| Compound | Space group | Case | Functional | Remark | Result |
|---|---|---|---|---|---|
| CsZr₁₈Se₄S₁₂ | #65 | Heᵢ | r2SCAN | - | binding energy of one added He atom -0.02 eV; volume that one added He atom takes up 0.8 Å³; change of the cell's net moment with one He atom added 0.00 μB |
| Ba₂RuF₈ | #12 | - | r2SCAN | - | mean Bader charge (Ba) 1.75 e; mean Bader charge (Ru) 2.22 e; mean Bader charge (F) -0.71 e |
| Rb₃Tl₂Cl₃F₂ | #139 | - | r2SCAN+rVV10 | - | electrons per atom (filled shells, Cl 3p) 5.8; band centre from the valence band top (filled shells, Cl 3p) -1.28 eV; electrons per atom (filled shells, F 2p) 5.6; band centre from the valence band top (filled shells, F 2p) -2.48 eV |
| NaYBi₂O₆ | #146 | lattice parameters set to NaScBi₂O₆ values | HSE06 | - | calculated band gap 2.01 eV |
| Mg2Co12P7 | P-6 | - | r2SCAN | - | plasma frequency 1.49 eV; rms Fermi velocity 1.52 ×10⁵ m/s; resistivity times mean free path 36.8 ×10⁻¹⁶ Ω m²; lowest plasma frequency 1.28 eV; highest plasma frequency 1.83 eV; resistivity times mean free path along best axis 22.5 ×10⁻¹⁶ Ω m² |
| CsMgH₃ | #166 | V_H, 18h site at (0.14, 0.86, 0.56), in equilibrium with the host's decomposition products | r2SCAN with HSE06 band edges | further charges may be stable | formation energy with Fermi level at valence band top (charge +1) -1.95 eV; formation energy with Fermi level at valence band top (charge 0) 0.93 eV; formation energy with Fermi level at valence band top (charge -1) 5.03 eV |
| ordered In₀.₇₅Al₀.₂₅As | #115 | - | HSE06 | - | calculated smallest direct gap 0.929 eV |
| ScIn₂CrS₆ | #146 | - | HSE06 | - | calculated band gap 2.46 eV |